Computed values

With r2SCAN+rVV10, we obtain for KSi<sub>3</sub>P<sub>3</sub> [Pbam] a net magnetic moment of 0.00 μB per formula unit. Calculations on CaZn<sub>2</sub>AsP [P3m1] with r2SCAN meta-GGA yield a net moment of 0.00 μB per formula unit. With r2SCAN meta-GGA, we obtain for KBiSI<sub>2</sub> [P2<sub>1</sub>/m] a total magnetic moment per formula unit of 0.00 μB. Calculations on NaAgCl<sub>4</sub> [P2<sub>1</sub>/c] with r2SCAN+rVV10 yield a net magnetic moment per formula unit of 0.00 μB. With r2SCAN meta-GGA, we obtain for Li<sub>2</sub>CdGeS<sub>4</sub> [I-4] a total spin moment of 0.00 μB/formula unit. With r2SCAN+rVV10, we obtain for TlGa<sub>2</sub>I<sub>3</sub> [P2<sub>1</sub>/m] a total spin moment of 0.00 μB per formula unit. Calculations on SiB<sub>2</sub>O<sub>5</sub> [C2] with r2SCAN0 yield a net magnetic moment per formula unit of 0.00 μB. With HSEsol, we obtain for CsIn(AsO<sub>4</sub>)F [Pna2<sub>1</sub>] a net magnetic moment of 0.00 μB per formula unit. With r2SCANh, we obtain for InAl<sub>3</sub>P<sub>4</sub> [P2<sub>1</sub>] a total spin moment per formula unit of 0.00 μB. With r2SCAN meta-GGA, we obtain for TiWRuCo<sub>3</sub> [R3m] (remark: another spin order may be lower) a total spin moment of 5.5 μB/formula unit. Calculations on Zn2SnS4 [I-42m] with r2SCANh yield a total magnetic moment of 0.00 μB per formula unit. With r2SCAN+U, we obtain for Mg<sub>9</sub>V<sub>10</sub>O<sub>24</sub> [P-1] a magnetic moment of 0.00 μB per formula unit.